Calculated properties

With r2SCAN+rVV10, we obtain for Cs3LaSb2Te6 (C2/m) a VBM-referenced center of mass of the occupied Sb 5s partial DOS of -8.15 eV, a 5p orbital population per Sb atom (occupied states) of 2.6, a 5s orbital population per Te atom (occupied states) of 1.8, a VBM-referenced center of mass of the occupied Te 5s partial DOS of -10.11 eV, a 5p orbital population per Te atom (occupied states) of 4.7 and a VBM-referenced center of mass of the occupied Te 5p partial DOS of -1.46 eV.

With r2SCAN+U+rVV10, we obtain for monoclinic lithium indium chromium bromide (LiIn2CrBr6) (P21/c) a VBM-referenced center of mass of the occupied Br 4p partial DOS of -2.68 eV.

With r2SCAN+rVV10, we obtain for hexagonal BaSnSeS (P63mc) a VBM-referenced center of mass of the occupied Se 4p partial DOS of -3.13 eV, a 3p orbital population per S atom (occupied states) of 5.1 and a VBM-referenced center of mass of the occupied S 3p partial DOS of -3.22 eV.

With DFT (r2SCAN), we obtain for CsCrP2S7 (C2) a VBM-referenced center of mass of the occupied S 3p partial DOS of -2.46 eV.

Calculations on tetragonal CuGaGeTe4 (I-4) with r2SCAN+rVV10 yield a VBM-referenced center of mass of the occupied Ge 4s partial DOS of -9.57 eV, a 4p orbital population per Ge atom (occupied states) of 2.5, a 5s orbital population per Te atom (occupied states) of 1.8, a VBM-referenced center of mass of the occupied Te 5s partial DOS of -11.40 eV, a 5p orbital population per Te atom (occupied states) of 4.3 and a VBM-referenced center of mass of the occupied Te 5p partial DOS of -2.97 eV.

With DFT (r2SCAN), we obtain for monoclinic Cu2MgSiSeS3 (Cm) a VBM-referenced center of mass of the occupied S 3p partial DOS of -4.19 eV.

Calculations on orthorhombic copper cobalt hafnium sulfide (CuCoHfS4) (Imma) with DFT (r2SCAN) yield a VBM-referenced center of mass of the occupied S 3p partial DOS of -3.77 eV.

With r2SCAN+U, we obtain for trigonal potassium sodium neptunium chloride (KNaNpCl6) (P-31c) a VBM-referenced center of mass of the occupied Cl 3p partial DOS of -1.46 eV.

With r2SCAN+rVV10, we obtain for cubic Cs3SbSe3 (P213) a VBM-referenced center of mass of the occupied Se 4p partial DOS of -1.05 eV.

With DFT (r2SCAN), we obtain for orthorhombic BiCdS2Cl (Pnma) a VBM-referenced center of mass of the occupied S 3p partial DOS of -1.96 eV, a 3p orbital population per Cl atom (occupied states) of 5.7 and a VBM-referenced center of mass of the occupied Cl 3p partial DOS of -2.29 eV.

With r2SCAN+rVV10, we obtain for triclinic C12H16NiS8 (P1) a VBM-referenced center of mass of the occupied S 3p partial DOS of -3.85 eV.

With r2SCAN+rVV10, we obtain for triclinic Cs2AsS5 (P-1) a VBM-referenced center of mass of the occupied S 3p partial DOS of -2.25 eV.

With r2SCAN+rVV10, we obtain for UI4Br (P-1) a VBM-referenced center of mass of the occupied Br 4p partial DOS of -1.98 eV.

Calculations on tetragonal Rb2AsI5 (I4mm) with r2SCAN+rVV10 yield a VBM-referenced center of mass of the occupied I 5p partial DOS of -1.33 eV.

Calculations on Tl3CrSb2Se6 (C2/m) with r2SCAN+rVV10 yield a VBM-referenced center of mass of the occupied Sb 5s partial DOS of -8.58 eV, a 5p orbital population per Sb atom (occupied states) of 2.4, a 4p orbital population per Se atom (occupied states) of 4.5 and a VBM-referenced center of mass of the occupied Se 4p partial DOS of -3.13 eV.

Calculations on monoclinic Ga2SBr2 (P21/m) with r2SCAN+rVV10 yield a VBM-referenced center of mass of the occupied Br 4p partial DOS of -2.64 eV.

With r2SCAN+rVV10, we obtain for Cu2TeCl6 (R-3) a VBM-referenced center of mass of the occupied Cl 3p partial DOS of -3.72 eV.

With r2SCAN+rVV10, we obtain for monoclinic NpH2Br8 (C2/m) a VBM-referenced center of mass of the occupied Br 4p partial DOS of -1.40 eV.

With r2SCAN+U+rVV10, we obtain for LiMnInCl4 (P21/m) a VBM-referenced center of mass of the occupied Cl 3p partial DOS of -2.55 eV.

With r2SCAN+rVV10, we obtain for trigonal Bi3SeCl7 (P3m1) a VBM-referenced center of mass of the occupied Cl 3p partial DOS of -2.04 eV.

With r2SCAN+U, we obtain for monoclinic ordered CeBr2.5Cl0.5 (Pm) a VBM-referenced center of mass of the occupied Cl 3p partial DOS of -2.80 eV.

Calculations on monoclinic rubidium silver thorium telluride (Rb2Ag2ThTe4) (C2/m) with r2SCAN+rVV10 yield a VBM-referenced center of mass of the occupied Th 5f partial DOS of -1.41 eV, a 5s orbital population per Te atom (occupied states) of 1.8, a VBM-referenced center of mass of the occupied Te 5s partial DOS of -10.73 eV, a 5p orbital population per Te atom (occupied states) of 4.8 and a VBM-referenced center of mass of the occupied Te 5p partial DOS of -2.23 eV.

Calculations on orthorhombic sodium indium telluride (NaInTe) (Cmcm) with r2SCAN+rVV10 yield a VBM-referenced center of mass of the occupied Te 5p partial DOS of -2.98 eV.

Calculations on rhombohedral Sb2SiTe4 (R-3m) with r2SCAN+rVV10 yield a VBM-referenced center of mass of the occupied Te 5s partial DOS of -11.66 eV, a 5p orbital population per Te atom (occupied states) of 4.2 and a VBM-referenced center of mass of the occupied Te 5p partial DOS of -3.24 eV.

With DFT (r2SCAN), we obtain for orthorhombic AuInGeSe3 (Cmcm) a VBM-referenced center of mass of the occupied Ge 4s partial DOS of -7.30 eV, a 4p orbital population per Ge atom (occupied states) of 2.0, a 4p orbital population per Se atom (occupied states) of 4.5 and a VBM-referenced center of mass of the occupied Se 4p partial DOS of -2.90 eV.

Calculations on orthorhombic silver lead iodide (AgPbI3) (Cmc21) with r2SCAN+rVV10 yield a VBM-referenced center of mass of the occupied I 5p partial DOS of -1.79 eV.

With DFT (r2SCAN), we obtain for monoclinic Ba2ZnB2S6 (C2/m) a VBM-referenced center of mass of the occupied S 3p partial DOS of -2.41 eV.

Calculations on rhombohedral ThH2Br2 (R-3m) with r2SCAN+rVV10 yield a VBM-referenced center of mass of the occupied Br 4p partial DOS of -1.57 eV.

With r2SCAN+rVV10, we obtain for monoclinic potassium strontium lead bromide (K2SrPbBr6) (P21/c) a VBM-referenced center of mass of the occupied Br 4p partial DOS of -1.28 eV.

With r2SCAN+rVV10, we obtain for trigonal sodium thallium rhenium chloride (NaTlReCl6) (P-31c) a VBM-referenced center of mass of the occupied Cl 3p partial DOS of -2.85 eV.

Calculations on trigonal potassium indium vanadium chloride (KInVCl6) (P-31c) with r2SCAN+U+rVV10 yield a VBM-referenced center of mass of the occupied V 3d partial DOS of -0.84 eV, a 3p orbital population per Cl atom (occupied states) of 5.5 and a VBM-referenced center of mass of the occupied Cl 3p partial DOS of -3.49 eV.

Calculations on trigonal HgInSeCl (P3m1) with r2SCAN+rVV10 yield a VBM-referenced center of mass of the occupied Se 4p partial DOS of -3.15 eV, a 3p orbital population per Cl atom (occupied states) of 5.4 and a VBM-referenced center of mass of the occupied Cl 3p partial DOS of -2.74 eV.